Ba2Ag2Zn (C2/m) by r²SCAN → volume 32.0 Å³ per atom